Simulation summary

| crystal | symmetry | theory | result |
|---|---|---|---|
| 2H ε-GaSe | - | r2SCAN+rVV10 | volume of the unit cell (Z = 4) 196.7 Å³ |
| BaPdSn3 | I4mm | DFT (r2SCAN) | volume of the unit cell 273.1 Å³; number of atoms in the cell 10 |
| Ca2IrZn6 | P-3m1 | DFT (r2SCAN) | volume of the unit cell 160.0 Å³; number of atoms in the cell 9 |
| SiGe<sub>5</sub>N<sub>8</sub> | No. 9 | DFT (PBEsol) | volume of the unit cell 677.2 Å³; number of formula units Z 4; volume per atom 12.09 Å³ |